Simulation summary

With r2SCAN, we obtain for AcPt2Si2 (0 0 1) [#139] a surface energy of 1.33 J/m2.
Calculations on In2TeO6 (indium tellurate) [#150] with HSE06+D3 yield a theoretical least direct gap of 3.35 eV, a density of 6.93 g/cm³ and an energy above competing phases of -100 meV/atom.
Calculations on Rb2OsTaO6 [P63mc] with r2SCAN yield a volume of 14.5 Å³/atom.
Calculations on Tl2PbCdTe4 [#121] with HSEsol yield a density of 8.03 g/cm³ and an energy above competing phases of 88 meV/atom.
Calculations on AgInCl4 [#2] with PBE yield a mean electron effective mass of 0.48 m_e.
Calculations on Sr2TiO4 (strontium orthotitanate) [#62] with r²SCANh yield a net magnetic moment of 0.00 μB/atom.
With rev-vdW-DF2, we obtain for a nanosheet of ordered W0.5Mo0.5O3 [#31] (1 ML) a cleavage energy of 0.29 J/m2.
Calculations on Y2Sc3InN6 [C2/m] with r2SCAN yield a shear modulus (Hill average) of 126.8 GPa and a Young's modulus (Hill average) of 310.9 GPa.
Calculations on ZnSe (zinc(II) selenide) with PBE yield a hole mass (harmonic mean over directions) of 0.234 m_e. Measurements on ZnSe (F-43m) find a hole mass of 0.6 m_e (density-of-states).
With r²SCAN+rVV10, we obtain for LuIrSn [P-62m] a width of the hyperbolic range of photon energy of 0.00 eV, a chroma C* of 9, a lightness L* of 69, a redness a* of 0.00, a yellowness b* of -9 and a least plasma energy over polarisations of 3.02 eV.
Calculations on CdAs2 [I4122] (at 1.5 GPa) with PBEsol yield a volume of 23.9 Å³/atom.
Calculations on interstitial H in ThCoGe3 [I4mm] with r2SCAN yield a binding energy of one added H atom of -0.65 eV, a volume that one added H atom takes up of 4.1 Å³ and a change of the cell's net moment with one H atom added of 0.00 μB.
With LDA, we obtain for arsenic incorporated on the oxygen sublattice in Si2N2O (disilicon dinitride oxide) [#36] (substituted fraction x = 1/6) a net spin moment of the cell of 1 μB and a largest spin moment on one atom of 0.675 μB.
Calculations on HfCl4 [P2/c] (+2% uniaxial strain along [100], other dimensions held) with PBE+D3(BJ) yield a static dielectric constant of 5.5.
Calculations on Lu2InH [#119] with PBE yield a formation energy of -0.49 eV/atom.
With linear response in PBEsol, we obtain for Li2Ti4N5 [#164] an electron-phonon coupling λ of 0.77.
With r2SCAN, we obtain for CsCd4Bi3 [P4/mmm] a density of 7.31 g/cm³, a cohesive energy of 1.67 eV/atom and a states at Fermi level of 0.10 per eV per atom.
With r2SCAN, we obtain for RbCr2SbTe2 [P-6m2] a magnetisation μ0M in r2SCAN of 0.00 T.
With PBEsol, we obtain for In3PSb2 [#44] a volume of 31.3 Å³/atom.
Calculations on VMo3N4 [#187] with r2SCAN (remark: without LO-TO splitting) yield a highest zone-center phonon frequency of 589 cm-1.
Calculations on ordered In0.25Sc0.25Al0.5N [#166] with PBEsol yield a bulk modulus of 224 GPa.
Calculations on RbB2F7 [#5] with r²SCAN0 yield a volume of 19.1 Å³/atom.
With PBEsol, harmonic, we obtain for LuIr2BeB [#107] (element: Ir) a lowest optical phonon at Γ (negative if imaginary) by PBEsol of 103 cm⁻¹, a highest phonon at Γ without the LO shift by PBEsol of 548 cm⁻¹, a lowest phonon among the waves that double the cell (negative if imaginary) by PBEsol of 61 cm⁻¹, a most imaginary phonon (negative, or 0 if there is none) by PBEsol of 0 cm⁻¹, a top of the phonon spectrum by PBEsol of 571 cm⁻¹ and a mean phonon frequency by PBEsol of 274 cm⁻¹.
With PBE+D3(BJ), we obtain for a nanosheet of ordered Hf0.75Ti0.25S2 [#10] (2 monolayers) a cleavage energy of 0.44 J/m2.
With GFN1-xTB (tight binding), we obtain for a nanosheet of GeC (germanium carbide) (bilayer, parallel stacking, C over Ge) a binding energy of the two layers of 0.169 J/m².
Calculations on a nanosheet of Sb2Te3 (antimony tritelluride) [#62] (2 monolayers) with PET-OMat-S+D3(BJ) (machine-learned potential) yield a cleavage energy of 0.52 J/m2.
Calculations on NaSrP [P-62m] with r2SCAN yield a density-of-states mass of the electrons of 0.40 mₑ, an electron mass in the lightest direction of 0.16 mₑ, an electron mass in the heaviest direction of 0.77 mₑ, an electrons' distance to the next band at their edge of 0.18 eV, a density-of-states mass of the holes of 0.77 mₑ and a hole mass in the lightest direction of 0.23 mₑ.
Calculations on YMg2Ga [#63] with r2SCAN yield a density of 3.79 g/cm³, an energy above competing phases of 94 meV/atom, a cohesive energy of 2.94 eV/atom and a states at Fermi level of 0.43 per eV per atom.
With HSE06 with spin-orbit coupling, we obtain for PbHgS2 [P3m1] an excess of the least direct gap over the band gap with spin-orbit coupling in HSE06 of 0.07 eV and a valley splitting of the valence edge in HSE06 of 0.000 meV.
Calculations on ordered ZnS0.5Te0.5 [#115] with GW (G0W0 from PBE) yield a theoretical band gap of 1.78 eV. Experimentally, ZnS0.5Te0.5 (alloy) has a band gap of 2.36 eV.
With r2SCAN, we obtain for TlCuMnS2 [#9] a formation energy of -0.63 eV/atom.
With PBE, we obtain for NaYSe2 [#227] a density of 4.33 g/cm³, an energy above competing phases of -122 meV/atom and a cohesive energy of 4.35 eV/atom.